At the MACE-MPA-0 (machine-learned potential) level, the strontium zinc aluminum silicide SrZn2AlSi (No. 5) shows a unit-cell volume of 199.6 Å³ and a number of atoms in the cell of 10. According to r²SCAN, the lanthanum aluminum tantalum oxide LaAlTa2O8 (No. 5) has a unit cell volume of 313.3 Å³ and a number of formula units Z of 2.